Fe<sub>4</sub>Co<sub>3</sub>Pt (I4/mmm) by PBEsol (remark: another spin order may be lower) -> magnetic moment 16.30 μB per formula unit
BaNi<sub>3</sub>Se<sub>4</sub> (P-1) by r²SCAN -> magnetic moment 0.4 μB per formula unit
NaPb<sub>6</sub>Sn (Fm-3m) by r2SCAN+rVV10 -> magnetic moment 0.00 μB per formula unit
Mn<sub>4</sub>Bi<sub>3</sub>Sb (P-6m2) by r²SCAN -> magnetic moment 15.61 μB per formula unit
PbV<sub>3</sub>O<sub>6</sub>(PO<sub>4</sub>) (P2<sub>1</sub>/c) by r2SCAN+U (remark: the magnetic order is undecided) -> magnetic moment 2.00 μB per formula unit
TiWS<sub>2</sub>Te<sub>2</sub> (P-6m2) by r2SCAN+rVV10 -> magnetic moment 0.20 μB per formula unit
GdCu<sub>2</sub>O<sub>4</sub> (C2/c) by r2SCAN+U -> magnetic moment 0.00 μB per formula unit
CuIn<sub>3</sub>P<sub>2</sub>Te<sub>2</sub> (P-4m2) by r2SCAN+rVV10 -> magnetic moment 0.00 μB per formula unit
MgTi<sub>5</sub>N<sub>6</sub> (C2/m) by r²SCAN -> magnetic moment 0.00 μB per formula unit
Ru<sub>3</sub>Al<sub>2</sub>Ge<sub>4</sub> (Cmcm) by r²SCAN -> magnetic moment 0.00 μB per formula unit
LiTi<sub>2</sub>N<sub>3</sub> (Cmcm) by r2SCAN+rVV10 -> magnetic moment 0.00 μB per formula unit
SrCa<sub>7</sub>Mn<sub>7</sub>TiO<sub>22</sub> (Cm) by r2SCAN+U -> magnetic moment 17.00 μB per formula unit
HoIrSi (Pnma) by r²SCAN (remark: 4f moments left out) -> magnetic moment 0.00 μB per formula unit
NiFePdCo (P31m) by WC (remark: another spin order may be lower) -> magnetic moment 5.50 μB per formula unit
RhAgZn<sub>2</sub> (P4/mmm) by r²SCAN -> magnetic moment 0.00 μB per formula unit
PuNiC<sub>2</sub> (Amm2) by TM (remark: other calculations of this phase find no net moment) -> magnetic moment 5.35 μB per formula unit
U<sub>2</sub>NBiSe<sub>2</sub> (P-4m2) by r²SCAN (remark: another spin order may be lower) -> magnetic moment 5.60 μB per formula unit
Na5MnSO2 (P4/mmm) by PBEsol (remark: another spin order may be lower) -> magnetic moment 4.00 μB per formula unit
RbKBi2O4 (C2) by r²SCAN -> magnetic moment 0.00 μB per formula unit
Li<sub>4</sub>CuNiO<sub>4</sub> (Aea2) by PBE+U (remark: another spin order may be lower) -> magnetic moment 3.0 μB per formula unit
BaLaGa<sub>3</sub>O<sub>7</sub> (Cmm2) by r²SCAN -> magnetic moment 0.00 μB per formula unit
PaSnGe (Cmcm) by r²SCAN -> magnetic moment 0.00 μB per formula unit
BaPtTe (P63mc) by PBE -> magnetic moment 0.00 μB per formula unit
Pt3PbSn5 (P4/nmm) by r²SCAN -> magnetic moment 0.00 μB per formula unit